Computed values

[r²SCAN shifted to the HSE06 gap] Na2Cd2IrO6 (C2/m): static refractive index n(0) = 2.62, high-frequency relative permittivity = 6.86, index of refraction at 589 nm = 3.46, static electronic birefringence = 0.791, birefringence value (Δn) at λ = 589 nm = 1.524, photon energy at which the direct absorption coefficient reaches 1 μm⁻¹ = 1.62 eV
[r²SCAN+rVV10 shifted to the HSE06 gap] RbLa2CuSe4 (Cmcm): static refractive index n(0) = 2.46, high-frequency relative permittivity = 6.06, index of refraction at 589 nm = 2.67, static electronic birefringence = 0.126, birefringence value (Δn) at λ = 589 nm = 0.194, photon energy at which the direct absorption coefficient reaches 1 μm⁻¹ = 2.85 eV
[r²SCAN+rVV10 shifted to the HSE06 gap] K3NaTl2Cl6 (C2/m): static refractive index n(0) = 1.74, high-frequency relative permittivity = 3.04, index of refraction at 589 nm = 1.78, static electronic birefringence = 0.010, birefringence value (Δn) at λ = 589 nm = 0.010, Abbe number = 29
[r²SCAN+rVV10 shifted to the HSE06 gap] Gd4ReBr4 (P4/ncc): static refractive index n(0) = 3.40, high-frequency relative permittivity = 11.6, index of refraction at 589 nm = 3.24, static electronic birefringence = 0.938, birefringence value (Δn) at λ = 589 nm = 0.308, photon energy at which the direct absorption coefficient reaches 1 μm⁻¹ = 0.53 eV
[r²SCAN shifted to the HSE06 gap+SOC] Bi6MgO7(PO4)2 (C2): static refractive index n(0) = 2.13, high-frequency relative permittivity = 4.53, index of refraction at 589 nm = 2.20, static electronic birefringence = 0.052, birefringence value (Δn) at λ = 589 nm = 0.059, Abbe number = 22
[r²SCAN+U shifted to the HSE06 gap] Li6Ni2O7 (P-1): static refractive index n(0) = 2.60, high-frequency relative permittivity = 6.75, index of refraction at 589 nm = 3.51, static electronic birefringence = 0.445, birefringence value (Δn) at λ = 589 nm = 1.599, photon energy at which the direct absorption coefficient reaches 1 μm⁻¹ = 2.09 eV
[r²SCAN shifted to the HSE06 gap] K2Hg2(SO3)Cl4 (P21/m): static refractive index n(0) = 1.84, high-frequency relative permittivity = 3.38, index of refraction at 589 nm = 1.89, static electronic birefringence = 0.205, birefringence value (Δn) at λ = 589 nm = 0.245, Abbe number = 21
[r²SCAN+U shifted to the HSE06 gap] CsCr(SO4)2 (P-3): static refractive index n(0) = 1.65, high-frequency relative permittivity = 2.71, index of refraction at 589 nm = 1.66, static electronic birefringence = 0.001, birefringence value (Δn) at λ = 589 nm = 0.001, Abbe number = 49
[r²SCAN shifted to the HSE06 gap] NaAgZn2F6 (C2/c): static refractive index n(0) = 1.51, high-frequency relative permittivity = 2.27, index of refraction at 589 nm = 1.52, static electronic birefringence = 0.015, birefringence value (Δn) at λ = 589 nm = 0.015, Abbe number = 62
[r²SCAN shifted to the HSE06 gap] K2GeTeO6 (R3): static refractive index n(0) = 1.74, high-frequency relative permittivity = 3.04, index of refraction at 589 nm = 1.77, static electronic birefringence = 0.039, birefringence value (Δn) at λ = 589 nm = 0.043, Abbe number = 46
[r²SCAN+rVV10 shifted to the HSE06 gap] C7H11MnN2O4P (P21): static refractive index n(0) = 1.67, high-frequency relative permittivity = 2.79, index of refraction at 589 nm = 1.69, static electronic birefringence = 0.068, birefringence value (Δn) at λ = 589 nm = 0.075, Abbe number = 38
[r²SCAN+rVV10 shifted to the HSE06 gap] C4H10TeS2Br4 (P1): static refractive index n(0) = 2.17, high-frequency relative permittivity = 4.72, index of refraction at 589 nm = 2.38, static electronic birefringence = 0.053, birefringence value (Δn) at λ = 589 nm = 0.129, Abbe number = 5.5
[r²SCAN+rVV10 shifted to the HSE06 gap] C10H6OS2 (P212121): static refractive index n(0) = 1.99, high-frequency relative permittivity = 3.96, index of refraction at 589 nm = 2.15, static electronic birefringence = 0.144, birefringence value (Δn) at λ = 589 nm = 0.283, Abbe number = 6.3
[r²SCAN shifted to the HSE06 gap] MgRuTeO6 (P42nm): static refractive index n(0) = 2.29, high-frequency relative permittivity = 5.26, index of refraction at 589 nm = 2.44, static electronic birefringence = 0.250, birefringence value (Δn) at λ = 589 nm = 0.334, photon energy at which the direct absorption coefficient reaches 1 μm⁻¹ = 2.54 eV
[r²SCAN+U shifted to the HSE06 gap] Ba7Ca2Mn5O20 (R-3m): static refractive index n(0) = 2.08, high-frequency relative permittivity = 4.31, index of refraction at 589 nm = 2.16, static electronic birefringence = 0.115, birefringence value (Δn) at λ = 589 nm = 0.148, photon energy at which the direct absorption coefficient reaches 1 μm⁻¹ = 3.02 eV
[r²SCAN shifted to the HSE06 gap] NaZnVO4 (I-4): static refractive index n(0) = 1.79, high-frequency relative permittivity = 3.22, index of refraction at 589 nm = 1.84, static electronic birefringence = 0.006, birefringence value (Δn) at λ = 589 nm = 0.007, Abbe number = 27
[r²SCAN shifted to the HSE06 gap+SOC] P2TeO6F2 (P-3): static refractive index n(0) = 1.77, high-frequency relative permittivity = 3.13, index of refraction at 589 nm = 1.81, static electronic birefringence = 0.061, birefringence value (Δn) at λ = 589 nm = 0.068, Abbe number = 26
[r²SCAN+rVV10 shifted to the HSE06 gap] Tl3La2DySe6 (C2/m): static refractive index n(0) = 2.68, high-frequency relative permittivity = 7.19, index of refraction at 589 nm = 2.93, static electronic birefringence = 0.036, birefringence value (Δn) at λ = 589 nm = 0.048, photon energy at which the direct absorption coefficient reaches 1 μm⁻¹ = 2.87 eV
[r²SCAN+U shifted to the HSE06 gap] Li7Fe5O12 (C2): static refractive index n(0) = 2.54, high-frequency relative permittivity = 6.43, index of refraction at 589 nm = 2.91, static electronic birefringence = 0.308, birefringence value (Δn) at λ = 589 nm = 0.533, photon energy at which the direct absorption coefficient reaches 1 μm⁻¹ = 1.69 eV
[r²SCAN+rVV10 shifted to the HSE06 gap] C10H15N3O8 (P1): static refractive index n(0) = 1.64, high-frequency relative permittivity = 2.70, index of refraction at 589 nm = 1.66, static electronic birefringence = 0.203, birefringence value (Δn) at λ = 589 nm = 0.216, Abbe number = 50
[r²SCAN+rVV10 shifted to the HSE06 gap] CdSbSe2Cl (C2/m): static refractive index n(0) = 2.96, high-frequency relative permittivity = 8.77, index of refraction at 589 nm = 3.46, static electronic birefringence = 0.563, birefringence value (Δn) at λ = 589 nm = 0.932, photon energy at which the direct absorption coefficient reaches 1 μm⁻¹ = 2.35 eV
[r²SCAN+rVV10 shifted to the HSE06 gap] C16H14Cu2I2S2 (P-1): static refractive index n(0) = 1.92, high-frequency relative permittivity = 3.69, index of refraction at 589 nm = 1.98, static electronic birefringence = 0.127, birefringence value (Δn) at λ = 589 nm = 0.146, Abbe number = 20
[r²SCAN+rVV10 shifted to the HSE06 gap] AlNbBr8 (Cmcm): static refractive index n(0) = 2.11, high-frequency relative permittivity = 4.46, index of refraction at 589 nm = 2.31, static electronic birefringence = 0.142, birefringence value (Δn) at λ = 589 nm = 0.236, photon energy at which the direct absorption coefficient reaches 1 μm⁻¹ = 2.64 eV
[r²SCAN+rVV10 shifted to the HSE06 gap] CsLiScBr5 (C2/c): static refractive index n(0) = 1.81, high-frequency relative permittivity = 3.26, index of refraction at 589 nm = 1.85, static electronic birefringence = 0.017, birefringence value (Δn) at λ = 589 nm = 0.017, Abbe number = 22
[r²SCAN+U shifted to the HSE06 gap] Ca2CrF8 (P-1): static refractive index n(0) = 1.56, high-frequency relative permittivity = 2.44, index of refraction at 589 nm = 1.59, static electronic birefringence = 0.121, birefringence value (Δn) at λ = 589 nm = 0.145, Abbe number = 26
[r²SCAN+rVV10 shifted to the HSE06 gap] BaPb2P2 (R-3m): static refractive index n(0) = 3.73, high-frequency relative permittivity = 13.9, index of refraction at 589 nm = 4.35, static electronic birefringence = 0.224, birefringence value (Δn) at λ = 589 nm = 0.827, photon energy at which the direct absorption coefficient reaches 1 μm⁻¹ = 0.86 eV
[r²SCAN+U+rVV10 shifted to the HSE06 gap] MnHClF2 (P21/m): static refractive index n(0) = 1.64, high-frequency relative permittivity = 2.70, index of refraction at 589 nm = 1.66, static electronic birefringence = 0.035, birefringence value (Δn) at λ = 589 nm = 0.035, Abbe number = 51
[r²SCAN shifted to the HSE06 gap] TlNpGeO5 (C2/c): static refractive index n(0) = 2.08, high-frequency relative permittivity = 4.32, index of refraction at 589 nm = 2.16, static electronic birefringence = 0.053, birefringence value (Δn) at λ = 589 nm = 0.052, photon energy at which the direct absorption coefficient reaches 1 μm⁻¹ = 2.63 eV
[r²SCAN+rVV10 shifted to the HSE06 gap] C9H6BrNO (P21/c): static refractive index n(0) = 1.88, high-frequency relative permittivity = 3.54, index of refraction at 589 nm = 1.96, static electronic birefringence = 0.613, birefringence value (Δn) at λ = 589 nm = 0.741, Abbe number = 14
[r²SCAN+rVV10 shifted to the HSE06 gap] C26H18F8N4O8 (P-1): static refractive index n(0) = 1.72, high-frequency relative permittivity = 2.94, index of refraction at 589 nm = 1.75, static electronic birefringence = 0.291, birefringence value (Δn) at λ = 589 nm = 0.326, Abbe number = 26
[r²SCAN+rVV10 shifted to the HSE06 gap] Cs2BeHfS4 (Fddd): static refractive index n(0) = 1.98, high-frequency relative permittivity = 3.91, index of refraction at 589 nm = 2.04, static electronic birefringence = 0.137, birefringence value (Δn) at λ = 589 nm = 0.161, Abbe number = 21
[r²SCAN shifted to the HSE06 gap] beta-LiAsSe2: static refractive index n(0) = 3.12, high-frequency relative permittivity = 9.72, index of refraction at 589 nm = 3.36, static electronic birefringence = 0.460, birefringence value (Δn) at λ = 589 nm = 0.629, photon energy at which the direct absorption coefficient reaches 1 μm⁻¹ = 1.38 eV